According to r2SCAN+rVV10, cubic Ge1 Ni1 S1 [P213, #198] has a net magnetic moment of 0.00 μB/formula unit.

According to DFT-r2SCAN, κ-Ga2O3 [Pna21] has a net magnetic moment of 0.00 μB/formula unit.

According to r2SCAN+rVV10, monoclinic ruthenium indium gallium antimonide RuIn15Ga16Sb32 [C2, #5] (remark: the magnetic order is undecided) has a net magnetic moment of 0.00 μB/formula unit.

At the r2SCANh level, CaMnO3 [Pnma] shows a net magnetic moment of 0.00 μB/formula unit.